Calculated properties

Calculations on Bi$_2$O$_3$ (bismuth trioxide) [Pnma, No. 62] with r2SCAN+rVV10 yield a volume of the unit cell (Z = 4) of 347.6 Å³ and a volume per atom of 17.38 Å³.